1. Ba2Au7Ga in P-4m2: r²SCAN energy above hull 68 meV/atom, cohesive energy 3.61 eV/atom, states at Fermi level 0.31 per eV per atom, unenhanced Sommerfeld coefficient 7.4 mJ/(mol K²), density 11.78 g/cm³, formation energy with spin-orbit coupling -0.524 eV/atom
2. Li3Rh2Al4 in P-3m1, #164: r²SCAN energy above hull 16 meV/atom, cohesive energy 3.98 eV/atom, states at Fermi level 0.37 per eV per atom, unenhanced Sommerfeld coefficient 7.83 mJ/(mol K²), density 4.49 g/cm³
3. Y3Au2Ga7 in Cmmm, #65: r²SCAN energy above hull 46 meV/atom, cohesive energy 3.90 eV/atom, states at Fermi level 0.39 per eV per atom, unenhanced Sommerfeld coefficient 11.2 mJ/(mol K²), density 8.02 g/cm³, formation energy with spin-orbit coupling -0.661 eV/atom
4. Tm2Rh3Ge5 in C2/c: r²SCAN energy above hull 21 meV/atom, states at Fermi level 0.41 per eV per atom, unenhanced Sommerfeld coefficient 9.6 mJ/(mol K²), density 9.63 g/cm³
5. Ti6O2N in Pnnm, #58: r²SCAN energy above hull 11 meV/atom, cohesive energy 6.08 eV/atom, states at Fermi level 0.45 per eV per atom, unenhanced Sommerfeld coefficient 9.63 mJ/(mol K²), density 5.07 g/cm³
6. Sc2MgCSb in P4/mmm, #123: r²SCAN energy above hull 0.0 meV/atom, cohesive energy 4.71 eV/atom, states at Fermi level 0.37 per eV per atom, unenhanced Sommerfeld coefficient 4.35 mJ/(mol K²), density 4.57 g/cm³, formation energy with spin-orbit coupling -0.725 eV/atom
7. RbPu2Cl5 in I4/mcm, #140: r2SCAN+rVV10 energy above hull 0.0 meV/atom, cohesive energy 4.19 eV/atom, states at Fermi level 0.34 per eV per atom, unenhanced Sommerfeld coefficient 6.48 mJ/(mol K²), density 5.91 g/cm³, formation energy with spin-orbit coupling -2.280 eV/atom
8. LuPt2B in P6222, #180: r²SCAN energy above hull 0.0 meV/atom, cohesive energy 6.55 eV/atom, states at Fermi level 0.19 per eV per atom, unenhanced Sommerfeld coefficient 1.76 mJ/(mol K²), density 15.17 g/cm³, formation energy with spin-orbit coupling -1.054 eV/atom
9. Pd6AgAs in C2/m: r²SCAN energy above hull 57 meV/atom, cohesive energy 3.96 eV/atom, states at Fermi level 0.52 per eV per atom, unenhanced Sommerfeld coefficient 9.76 mJ/(mol K²), density 11.08 g/cm³
10. HfCoSn in P-62m, #189: r²SCAN energy above hull 13 meV/atom, cohesive energy 5.16 eV/atom, states at Fermi level 0.21 per eV per atom, unenhanced Sommerfeld coefficient 1.47 mJ/(mol K²), density 11.44 g/cm³, formation energy with spin-orbit coupling -0.379 eV/atom
11. Ca4Pd3Au in P4/mmm, #123: r²SCAN energy above hull 20 meV/atom, cohesive energy 3.72 eV/atom, states at Fermi level 0.29 per eV per atom, unenhanced Sommerfeld coefficient 5.52 mJ/(mol K²), density 6.37 g/cm³, formation energy with spin-orbit coupling -0.705 eV/atom
12. W3Si4 in I4/mmm: r²SCAN energy above hull 0.0 meV/atom, cohesive energy 6.35 eV/atom, states at Fermi level 0.15 per eV per atom, unenhanced Sommerfeld coefficient 2.45 mJ/(mol K²), density 11.46 g/cm³, formation energy with spin-orbit coupling -0.250 eV/atom
13. Mn2Fe4GeSi in P-4m2: r²SCAN energy above hull 73 meV/atom, cohesive energy 4.33 eV/atom, states at Fermi level 0.59 per eV per atom, unenhanced Sommerfeld coefficient 11.12 mJ/(mol K²), density 7.51 g/cm³
14. TlBa3I2 in Immm, #71: r2SCAN+rVV10 energy above hull 7 meV/atom, cohesive energy 3.26 eV/atom, states at Fermi level 0.55 per eV per atom, unenhanced Sommerfeld coefficient 7.74 mJ/(mol K²), density 5.45 g/cm³, formation energy with spin-orbit coupling -1.294 eV/atom
15. Ni7Zn2Ga3 in Fmmm, #69: r²SCAN energy above hull 17 meV/atom, cohesive energy 3.98 eV/atom, states at Fermi level 0.42 per eV per atom, unenhanced Sommerfeld coefficient 11.8 mJ/(mol K²), density 9.03 g/cm³
16. Y5MgIn3 in P63/mcm, #193: r²SCAN energy above hull 9 meV/atom, cohesive energy 3.78 eV/atom, states at Fermi level 0.56 per eV per atom, unenhanced Sommerfeld coefficient 11.88 mJ/(mol K²), density 5.44 g/cm³
17. PdV2Te4 in I41/amd: r2SCAN+rVV10 energy above hull 115 meV/atom, cohesive energy 3.89 eV/atom, states at Fermi level 0.38 per eV per atom, unenhanced Sommerfeld coefficient 6.23 mJ/(mol K²), density 7.04 g/cm³, formation energy with spin-orbit coupling -0.404 eV/atom
18. Pt2AuIn2 in P4/mbm: r²SCAN energy above hull 69 meV/atom, cohesive energy 4.35 eV/atom, states at Fermi level 0.33 per eV per atom, unenhanced Sommerfeld coefficient 3.85 mJ/(mol K²), density 14.62 g/cm³, formation energy with spin-orbit coupling -0.397 eV/atom
19. Ba2Ag5Ga4 in C2/m, #12: r²SCAN energy above hull 111 meV/atom, cohesive energy 2.92 eV/atom, states at Fermi level 0.46 per eV per atom, unenhanced Sommerfeld coefficient 11.9 mJ/(mol K²), density 6.86 g/cm³
20. Zn7Ga in I4/mmm, #139: r²SCAN energy above hull 47 meV/atom, cohesive energy 1.60 eV/atom, states at Fermi level 0.28 per eV per atom, unenhanced Sommerfeld coefficient 5.28 mJ/(mol K²), density 7.45 g/cm³
21. Mg5RhAu in P4/mmm, #123: r²SCAN energy above hull 70 meV/atom, cohesive energy 2.85 eV/atom, states at Fermi level 0.41 per eV per atom, unenhanced Sommerfeld coefficient 6.72 mJ/(mol K²), density 5.22 g/cm³, formation energy with spin-orbit coupling -0.366 eV/atom
22. HfZrP2 in P-6m2: r²SCAN energy above hull 0.0 meV/atom, cohesive energy 6.20 eV/atom, states at Fermi level 0.29 per eV per atom, unenhanced Sommerfeld coefficient 2.72 mJ/(mol K²), density 7.51 g/cm³, formation energy with spin-orbit coupling -1.498 eV/atom
23. K2Sc2Sb2O in I4/mmm: r2SCAN+rVV10 energy above hull 13 meV/atom, cohesive energy 4.25 eV/atom, states at Fermi level 0.016 per eV per atom, unenhanced Sommerfeld coefficient 0.28 mJ/(mol K²), density 3.95 g/cm³, formation energy with spin-orbit coupling -1.575 eV/atom
24. Rb4CaCe3S8 in R-3m: r2SCAN+rVV10 energy above hull 0.0 meV/atom, cohesive energy 4.77 eV/atom, states at Fermi level 0.88 per eV per atom, unenhanced Sommerfeld coefficient 33.4 mJ/(mol K²), density 3.83 g/cm³